Calculated properties

According to LAK, GaIn₄P₃Sb₂ (space group R3m) ((112̄0) biaxial strain, ε = -3%) has a ΔE vs. the undeformed cell of 18.97 meV/atom and a mean in-plane normal stress in the tension-positive convention of -3.550 GPa.